First-principles data

Q: What does r²SCAN+rVV10 give for Na$_3$Sr$_2$YbBiAs$_2$ (Amm2, No. 38)?
A: The EFG V$_{zz}$ (Sr) is 5.57 ×10²¹ V/m², the EFG asymmetry parameter η at the Sr site is 0.19, the unsigned quadrupole coupling constant (QCC) of Sr is 41.1 MHz, the highest Sr NQR frequency is 6.83 MHz, the EFG V$_{zz}$ (Bi) is -32.9 ×10²¹ V/m² and the EFG asymmetry parameter η at the Bi site is 0.02.

Q: What does r²SCAN give for rhombohedral perovskite BiAlO$_3$?
A: The EFG V$_{zz}$ (Bi) is -36.3 ×10²¹ V/m², the EFG asymmetry parameter η at the Bi site is 0.00, the unsigned quadrupole coupling constant (QCC) of Bi is 370 MHz, the highest Bi NQR frequency is 61.7 MHz, the EFG V$_{zz}$ (Al) is 0.43 ×10²¹ V/m² and the EFG asymmetry parameter η at the Al site is 0.00.

Task: estimate the r²SCAN+rVV10 result for K2YPaS4 (P2/m).
Answer: EFG V$_{zz}$ (Y) 1.40 ×10²¹ V/m² and EFG asymmetry parameter η at the Y site 0.00

Q: What does r²SCAN give for K$_2$AgCl$_2$F$_2$ (Cmce, No. 64)?
A: The EFG V$_{zz}$ (Cl) is 12.2 ×10²¹ V/m², the EFG asymmetry parameter η at the Cl site is 0.04, the unsigned quadrupole coupling constant (QCC) of Cl is 24.2 MHz, the highest Cl NQR frequency is 12.1 MHz, the EFG V$_{zz}$ (F) is 12.0 ×10²¹ V/m² and the EFG asymmetry parameter η at the F site is 0.16.

Q: What does r²SCAN give for Mg$_3$In$_3$Sn$_2$ (Pmmm, No. 47)?
A: The EFG V$_{zz}$ (Sn) is 9.93 ×10²¹ V/m² and the EFG asymmetry parameter η at the Sn site is 0.91.

Task: estimate the r²SCAN result for Ba$_3$AgGa (C2/m, No. 12).
Answer: EFG V$_{zz}$ (Ag) -3.66 ×10²¹ V/m², EFG asymmetry parameter η at the Ag site 0.53, EFG V$_{zz}$ (Ga) 5.87 ×10²¹ V/m², EFG asymmetry parameter η at the Ga site 0.82, unsigned quadrupole coupling constant (QCC) of Ga 24.3 MHz and highest Ga NQR frequency 13.4 MHz

Task: estimate the r²SCAN+U result for CuCd(SeO$_3$)$_2$ (P2$_1$/c, No. 14).
Answer: EFG V$_{zz}$ (Cu) -13.9 ×10²¹ V/m², EFG asymmetry parameter η at the Cu site 0.27, unsigned quadrupole coupling constant (QCC) of Cu 74.2 MHz, highest Cu NQR frequency 37.5 MHz, EFG V$_{zz}$ (Cd) -8.73 ×10²¹ V/m² and EFG asymmetry parameter η at the Cd site 0.97

Task: estimate the r²SCAN result for Nb$_4$Sn$_2$CN (P$\bar{3}$m1, No. 164).
Answer: EFG V$_{zz}$ (Sn) -25.3 ×10²¹ V/m², EFG asymmetry parameter η at the Sn site 0.00, EFG V$_{zz}$ (C) 0.10 ×10²¹ V/m², EFG asymmetry parameter η at the C site 0.00 and EFG V$_{zz}$ (N) -0.02 ×10²¹ V/m²

Task: estimate the r²SCAN+U result for TlPuF$_4$ (P4/mmm, No. 123).
Answer: EFG V$_{zz}$ (Tl) -9.92 ×10²¹ V/m², EFG asymmetry parameter η at the Tl site 0.03, EFG V$_{zz}$ (F) -2.93 ×10²¹ V/m² and EFG asymmetry parameter η at the F site 0.80

Q: What does r²SCAN give for Au6InAl3 (P21/m)?
A: The EFG V$_{zz}$ (In) is 7.30 ×10²¹ V/m², the EFG asymmetry parameter η at the In site is 0.80, the unsigned quadrupole coupling constant (QCC) of In is 136 MHz and the highest In NQR frequency is 21.5 MHz.

Q: What does r²SCAN give for Y$_3$Ga$_2$Al$_3$ (Cmcm, No. 63)?
A: The EFG V$_{zz}$ (Ga) is 3.13 ×10²¹ V/m², the EFG asymmetry parameter η at the Ga site is 0.11, the unsigned quadrupole coupling constant (QCC) of Ga is 13.0 MHz and the highest Ga NQR frequency is 6.49 MHz.

Q: What does r²SCAN give for MgCO$_3$ (Pnma, No. 62)?
A: The EFG V$_{zz}$ (Mg) is -0.68 ×10²¹ V/m², the EFG asymmetry parameter η at the Mg site is 0.85, the unsigned quadrupole coupling constant (QCC) of Mg is 3.26 MHz, the highest Mg NQR frequency is 0.884 MHz, the EFG V$_{zz}$ (C) is 3.44 ×10²¹ V/m² and the EFG asymmetry parameter η at the C site is 0.03.

Q: What does r²SCAN give for Sr$_3$TaO$_6$ (C2/m, No. 12)?
A: The EFG V$_{zz}$ (Ta) is 7.09 ×10²¹ V/m², the EFG asymmetry parameter η at the Ta site is 0.98, the unsigned quadrupole coupling constant (QCC) of Ta is 543 MHz and the highest Ta NQR frequency is 105 MHz.

Q: What does r²SCAN give for Y$_8$CAs$_3$S$_3$ (R$\bar{3}$m, No. 166)?
A: The EFG V$_{zz}$ (S) is -1.10 ×10²¹ V/m², the EFG asymmetry parameter η at the S site is 0.24, the unsigned quadrupole coupling constant (QCC) of S is 1.85 MHz and the highest S NQR frequency is 0.934 MHz.

Task: estimate the r²SCAN result for VFeZn (P3m1).
Answer: EFG V$_{zz}$ (Zn) 3.64 ×10²¹ V/m², EFG asymmetry parameter η at the Zn site 0.00, unsigned quadrupole coupling constant (QCC) of Zn 10.7 MHz and highest Zn NQR frequency 3.22 MHz

Q: What does r²SCAN+rVV10 give for KAlSb$_4$ (Pnma, No. 62)?
A: The EFG V$_{zz}$ (K) is 0.30 ×10²¹ V/m², the EFG asymmetry parameter η at the K site is 0.83, the unsigned quadrupole coupling constant (QCC) of K is 0.443 MHz, the highest K NQR frequency is 0.246 MHz, the EFG V$_{zz}$ (Al) is 0.22 ×10²¹ V/m² and the EFG asymmetry parameter η at the Al site is 0.20.

Task: estimate the r²SCAN result for AgMn$_3$Sn$_2$S$_8$ (R3m, No. 160).
Answer: EFG V$_{zz}$ (Ag) -0.39 ×10²¹ V/m², EFG asymmetry parameter η at the Ag site 0.70, EFG V$_{zz}$ (Mn) -0.73 ×10²¹ V/m², EFG asymmetry parameter η at the Mn site 0.90, unsigned quadrupole coupling constant (QCC) of Mn 5.85 MHz and highest Mn NQR frequency 1.57 MHz

Task: estimate the r²SCAN result for Mg$_2$Ni$_3$Ga$_4$ (Fmmm, No. 69).
Answer: EFG V$_{zz}$ (Mg) -0.47 ×10²¹ V/m², EFG asymmetry parameter η at the Mg site 0.94, unsigned quadrupole coupling constant (QCC) of Mg 2.25 MHz, highest Mg NQR frequency 0.602 MHz, EFG V$_{zz}$ (Ga) -7.41 ×10²¹ V/m² and EFG asymmetry parameter η at the Ga site 0.46

Q: What does r²SCAN give for Ni$_5$Al$_2$ (Cccm, No. 66)?
A: The EFG V$_{zz}$ (Al) is -1.95 ×10²¹ V/m², the EFG asymmetry parameter η at the Al site is 0.87, the unsigned quadrupole coupling constant (QCC) of Al is 6.91 MHz and the highest Al NQR frequency is 1.87 MHz.

Q: What does r²SCAN give for Zr3RhPt2ZnAl2 (Amm2)?
A: The EFG V$_{zz}$ (Al) is -0.08 ×10²¹ V/m², the unsigned quadrupole coupling constant (QCC) of Al is 0.292 MHz and the highest Al NQR frequency is 0.085 MHz.

Q: What does r²SCAN give for DyIrGe (Pnma)?
A: The EFG V$_{zz}$ (Ge) is 4.29 ×10²¹ V/m², the EFG asymmetry parameter η at the Ge site is 0.46, the unsigned quadrupole coupling constant (QCC) of Ge is 20.3 MHz and the highest Ge NQR frequency is 3.33 MHz.

Q: What does r²SCAN give for Ti$_5$Nb (Amm2, No. 38)?
A: The EFG V$_{zz}$ (Nb) is 6.59 ×10²¹ V/m², the EFG asymmetry parameter η at the Nb site is 0.25, the unsigned quadrupole coupling constant (QCC) of Nb is 51.0 MHz and the highest Nb NQR frequency is 8.46 MHz.

Q: What does r²SCAN give for Ag6CuS4 (C2)?
A: The EFG V$_{zz}$ (Cu) is -2.67 ×10²¹ V/m², the EFG asymmetry parameter η at the Cu site is 0.24, the unsigned quadrupole coupling constant (QCC) of Cu is 14.2 MHz and the highest Cu NQR frequency is 7.18 MHz.

Q: What does r²SCAN+rVV10 give for AgAsS$_3$ (Pnma, No. 62)?
A: The EFG V$_{zz}$ (Ag) is -16.6 ×10²¹ V/m², the EFG asymmetry parameter η at the Ag site is 0.74, the EFG V$_{zz}$ (As) is -20.9 ×10²¹ V/m², the EFG asymmetry parameter η at the As site is 0.25, the unsigned quadrupole coupling constant (QCC) of As is 157 MHz and the highest As NQR frequency is 79.5 MHz.